Formula; Symmetry; Theory; Cell volume V [Å³]; Number of atoms in the cell
ordered Cs0.25Li0.75Cl; Cmmm; r²SCAN+D3(BJ); 370.0; 16